TeSe (P3121); optB86b-vdW; free chain's energy above the lowest solid 219 meV/Å
orthorhombic PuBr2Cl2 (Cmmm); r2SCAN+D4; free chain's energy above the lowest solid 179 meV/Å